Simulation summary

When Sc2Mg3Au2Zn in P-4m2 is calculated with r2SCAN meta-GGA, the mean Bader charge (Sc) is 1.47 e, the mean Bader charge (Mg) is 1.40 e, the mean Bader charge (Au) is -3.09 e and the mean Bader charge (Zn) is -0.97 e.